First-principles data

crystal & symmetry & case & theory & remark & result \\
\hline
ScTaIr2Sb2 & Pmn21 & - & HSE06 + SOC & - & intrinsic conductivity normalised by the relaxation time τ at 600 K 8.1e-05 ×10¹⁸ per Ω m s; intrinsic conductivity normalised by the relaxation time τ at 900 K 0.0054 ×10¹⁸ per Ω m s \\
GeSi7 & R3m & - & DFT (r2SCAN) & - & magnetization M 0.00 μ_B/atom \\
amorphous (SiO2)0.53(ZnO)0.36(ZrO2)0.11 & - & - & r2SCAN with HSE06's shift & a learned potential made the glass & calculated E_Tauc 5.200 eV; index of refraction (n) for 633 nm light 1.683 \\
Co2NiAl & P4/mmm & at 3 GPa & hybrid DFT (HSE06) & - & DOS near E_F (about ±0.2 eV) 0.262 states/eV per atom; spin polarisation near the Fermi level 0.74 %; largest on-site spin moment 1.970 μ_B \\
Pb3Si11 & I-4m2 & - & DFT (r2SCAN) & without LO-TO splitting & maximum zone-center phonon frequency (no LO-TO splitting) 469 cm^-1 \\
Ba2Pt4Zn3Ga & P-4m2 & - & DFT (r2SCAN) & - & cell volume per atom 20.7 Å^3/atom \\
Au6Zn8Sn & R-3 & nickel incorporated on the zinc sublattice (Ni_Zn) (6-fold site), 1 in 16 & PBEsol+DMFT & - & maximum PM-phase persistent d-shell moment 0.444 μ_B; maximum instantaneous local moment of a d shell 0.992 μ_B \\
NiTi3Sn2(PO4)6 & R3 & - & r2SCAN+U & - & calculated smallest direct gap 3.06 eV; bandgap calculated with spin–orbit coupling (SOC) 3.05 eV \\
Sr6In2N & Fm-3m & - & DFT (r2SCAN) & - & G 16.7 GPa; Young modulus 41.3 GPa; Poisson ratio (ν) 0.24; density ρ 4.12 g/cm3; bulk modulus (K) 26.3 GPa; universal anisotropy index (5G_V/G_R + K_V/K_R − 6) 1.1 \\
π-phase Mg3FeAl9Si5 & - & - & DFT (r2SCAN) & without LO-TO splitting & maximum zone-center phonon frequency (no LO-TO splitting) 392 cm^-1 \\
Cs2RbIrO6 & Fm-3m & - & DFT (r2SCAN) & - & lowest optical phonon frequency at Γ (imaginary shown as negative) 50.83 cm^-1 \\
VPt6Ga & P4/mmm & - & DFT (r2SCAN) & - & electronic density of states at the Fermi level N(E_F) 0.63 per eV per atom \\
NbZnGa & Amm2 & - & DFT (r2SCAN) & - & G 101 GPa; Young modulus 249 GPa; Poisson ratio (ν) 0.24; density ρ 8.41 g/cm3; bulk modulus (K) 159 GPa; universal anisotropy index (5G_V/G_R + K_V/K_R − 6) 0.06 \\
CGeSi3 & C2/m & - & BLYP & - & DOS near E_F (about ±0.2 eV) 0.097 states/eV per atom \\
Ba2BiCl & R-3m & - & r2SCAN shifted to the HSE06 gap + SOC & - & calculated blueshift of the absorption onset from the bandgap 0.33 eV; E_onset (direct absorption, α = 10/μm) 1.70 eV; absorption coefficient at 589 nm from direct transitions 22 per μm; maximum theoretical PV efficiency for a 0.5-micrometer-thick absorber (direct absorption only) 20.2 % \\
ZnGa3ON3 & P1 & Mg on Ga's site, site 1a at 0.15 0.32 0.76, in equilibrium with the phases into which the crystal would decompose & r2SCAN with HSE06 band edges & further charges may be stable & formation energy with the Fermi level at midgap 2.39 eV \\
Ta2RuPtSn2 & I-42d & at 600 K & DFT (r2SCAN) & - & upper cut-off frequency enclosing 50% of the integrated spectral thermal conductivity κ(ω) 55 cm^-1; upper cut-off frequency enclosing 90% of the integrated spectral thermal conductivity κ(ω) 123 cm^-1 \\
Nb2CuCS2 & P3m1 & at 5 GPa & DFT-PBEsol & - & lowest optical phonon frequency at Γ (imaginary shown as negative) 102.0 cm^-1 \\
Zr2PSe2 & R-3m & - & r2SCAN+rVV10 & - & CIELAB lightness L* 63; CIELAB a* 5; b* coordinate in CIELAB colour space -5; CIELAB chroma C* 7 \\
As2SeS2 & P21/c & holes in the valence band & r2SCAN + SOC & The undoped crystal's own electrons and holes change the coefficient by 10 μV/K or more up to 10¹⁸ per cm³ at 900 K, and the second set's often at heavier doping and lower temperature too. Those values hang on the gap, and on giving electrons and holes the same relaxation time. r2SCAN usually makes a gap too narrow. HSE06 gives these bands a gap of 1.80 eV & thermopower at 600 K for a doping level of 1e+18 cm⁻³ 659 uV/K; thermopower at 600 K for a doping level of 1e+19 cm⁻³ 462 uV/K; thermopower at 600 K for a doping level of 1e+20 cm⁻³ 270 uV/K; thermopower at 600 K for a doping level of 1e+21 cm⁻³ 106 uV/K \\
Mg4Te3S & Pmn21 & Tb on Mg's site, site 4b at 0.23 0.68 0.0 & r2SCAN+rVV10 with HSE06 band edges & further charges may be stable & full width at half maximum of the emission band at room temperature for hole capture at charge 0 0.30 eV \\
Fr2TlYbF6 & Fm-3m & - & DFT (r2SCAN) & - & net magnetization 0.052 T \\
AlSb(110) covered by V2B3(010) & - & - & r2SCAN+rVV10 & - & closest atomic contact across the interface 2.28 Å; interface dipole Δ -0.40 eV \\
InGa3As2Sb2 & C2 & Al substituting for In, 1 in 4 & r2SCAN+rVV10 & - & calculated largest gap near E_F 0.464 eV; calculated highest occupied to lowest unoccupied eigenvalue gap 0.464 eV \\